{"formula": "Zr5W", "sg": "C2/m", "xc": "r2SCAN", "mean distance from the Zr site to its first shell of neighbours [Å]": 3.257}